According to optPBE-vdW, La<sub>2</sub>Y<sub>2</sub>GePTe<sub>2</sub> [P2/m] has a unit cell volume (Z = 1) of 237.4 Å³. According to r²SCAN, La2Ni4Ge3Sb [P4mm] has a unit cell volume (Z = 1) of 181.4 Å³. At the GGA-PBEsol level, InGa2N2As [Cm] shows a unit cell volume of 190.1 Å³ and a number of formula units Z of 2. At the DFT-LDA level, β-brass (ZnCu) shows a unit-cell volume of 23.83 Å³ and a number of formula units Z of 1. According to MS-PBEl, BaBiPO<sub>6</sub> [P312] has a unit cell volume (9 atoms) of 135.3 Å³ and a volume per atom of 15.04 Å³. At the PET-MAD-S 1.6+D3(BJ) (machine-learned potential) level, CsRb2Ag3As2 [R-3m] shows a cell volume V (hexagonal axes) of 716.0 Å³, a number of formula units Z of 3 and a volume per atom of 29.83 Å³. At the GGA-PBEsol level, In<sub>4</sub>AlPSb<sub>4</sub> [Imm2] shows a volume of the conventional unit cell (20 atoms) of 626.2 Å³ and a volume per atom of 31.31 Å³. According to GGA-PBE, Pb<sub>3</sub>Zn<sub>3</sub>S<sub>2</sub>Se<sub>4</sub> [P4mm] has a cell volume (Z = 1) of 299.0 Å³. According to DFT-LDA, Cs<sub>4</sub>WSeO<sub>6</sub> [P3] has a conventional cell volume of 293.9 Å³ and a number of atoms in the cell of 12. At the r2SCAN+rVV10 level, lithium manganese selenide (Li<sub>2</sub>MnSe<sub>2</sub>) [Pmma] shows a unit cell volume of 417.2 Å³, a number of atoms in the cell of 20 and a volume per atom of 20.86 Å³. According to PET-MAD-S 1.6+D3(BJ) (machine-learned potential), ordered Cd<sub>0.2</sub>Hg<sub>0.8</sub>S [R3m] has a conventional cell volume (hexagonal axes, 30 atoms) of 766.9 Å³ and a volume per atom of 25.56 Å³. At the r²SCAN level, indium tin sulfide (In<sub>2</sub>SnS<sub>4</sub>) [Fd-3m] shows a unit cell volume (56 atoms) of 1438 Å³. At the HSE06+D3(BJ) level, InAsS3 [C2/m] shows a unit-cell volume (Z = 4) of 428.9 Å³. At the r2SCAN+rVV10 level, Sc2RhBr2 [I4/mmm] shows a unit-cell volume (Z = 2) of 211.6 Å³. According to GGA-PBEsol, rubidium magnesium gold telluride (RbMgAuTe<sub>2</sub>) [I-4m2] has a volume of the conventional unit cell of 300.3 Å³, a number of atoms in the cell of 10 and a volume per atom of 30.03 Å³. According to r²SCAN, HfTiCN [P3m1] has a unit-cell volume (Z = 1) of 43.99 Å³.